Computed values

r2SCAN predicts that BiCuRb2Cs3Sb [R3m] (pressurized to 6 GPa) has a volume of 34.1 Å³/atom.
r2SCAN predicts that zinc-blende MgSe ((111) plane strained biaxially by +1.2%) has a volume of 26.6 Å³/atom.